We ran r2SCAN+rVV10 on C8H12Cl4N4Sn in P21/c and found that its unit-cell volume (58 atoms) is 664.7 Å³.
When Ho5Pt2Te2 in Cmcm is calculated with r²SCAN, the unit cell volume (Z = 4) is 940.0 Å³.